LAK gives pseudowollastonite-type strontium metasilicate a unit cell volume (60 atoms) of 903.6 Å³ and a volume per atom of 15.06 Å³.